DFT (r2SCAN) gives CsNS2O4F2 (P21/c) a me* of 0.62 m_0.
r²SCAN+rVV10 predicts that KNa2ScCl6 (R3) has a me* of 33.00 m_0.
optB88-vdW predicts that Zn3SbI3 (Pm) has a me* of 0.16 m_0.
SCAN+rVV10 predicts that PN2Br5 (P1) has a me* of 1.48 m_0.
DFT (r2SCAN) gives BaCaTiO4 (P21/m) a me* of 0.71 m_0.
r²SCAN+rVV10 gives Ba4PCl5 (Immm) a me* of 0.56 m_0.
r²SCAN+U gives CaZnMn3Si5O15 (P-1) a me* of 0.46 m_0.
N12 gives Sc2O2S (P-3m1) a me* of 0.84 m_0.
TASK gives In3BP3Sb (Amm2) a me* of 0.10 m_0.
DFT (r2SCAN) gives NaHgF3 (P213) a me* of 0.49 m_0.
r²SCAN+rVV10 predicts that Eu4BiI5 (C2/m) has a me* of 0.37 m_0.
DFT (r2SCAN) gives BaRuVO6 (P312) a me* of 2.80 m_0.